Simulation summary

Formula & Symmetry & Functional & Result \\
\hline
Ga2InP3 & P3m1 & PET-OMAD-S (machine-learned potential) & unit cell volume 131.1 Å³; number of formula units Z 1; volume per atom 21.85 Å³ \\
TaNbP2 & Pmm2 & PET-MAD-S 1.6 (machine-learned potential) & cell volume 126.8 Å³; number of atoms in the cell 8 \\
SnSi2Ge3 & P3m1 & PET-OMAD-S (machine-learned potential) & unit-cell volume 281.6 Å³; number of atoms in the cell 12 \\
Zn3In2Te6 & C2 & r2SCAN+rVV10 & volume of the unit cell 693.2 Å³; number of atoms in the cell 22; volume per atom 31.51 Å³ \\
Ca5Ga2As6 & Pbam & DFT-PBEsol & volume of the unit cell 608.6 Å³; number of atoms in the cell 26 \\
SrZnIn4 & Cmcm & DFT-r2SCAN & unit-cell volume (24 atoms) 616.8 Å³; volume per atom 25.70 Å³ \\
Co2MnGe & Fm-3m & BLYP & conventional cell volume 197.4 Å³; number of atoms in the cell 16 \\
Sc2In2AlN5 & C2/m & DFT-PBEsol & volume of the unit cell 223.6 Å³; number of formula units Z 2; volume per atom 11.18 Å³ \\
MnS & I-4m2 & DFT (LDA) & cell volume V 74.45 Å³; number of formula units Z 2; volume per atom 18.61 Å³ \\
NbFeSi & P21/m & DFT-r2SCAN & volume of the unit cell (Z = 6) 248.9 Å³ \\
V9O23 & Pmmn & r2SCAN+U & cell volume 977.3 Å³; number of formula units Z 2 \\
CuInF4 & Cmmm & BLYP & volume of the unit cell (12 atoms) 180.5 Å³; volume per atom 15.04 Å³ \\
Ag2CaO2 & C2/c & MACE-MPA-0 (machine-learned potential) & cell volume V 377.7 Å³; number of atoms in the cell 20; volume per atom 18.89 Å³ \\
CsSnH & Ama2 & PET-OMAD-S (machine-learned potential) & cell volume V 387.7 Å³; number of formula units Z 4 \\
MgCdZn2Se4 & Cm & DFT-r2SCAN & volume of the conventional unit cell 400.6 Å³; number of formula units Z 2 \\
YTi5Al4 & P4/mmm & PET-OMat-S (machine-learned potential) & unit cell volume (Z = 1) 176.0 Å³ \\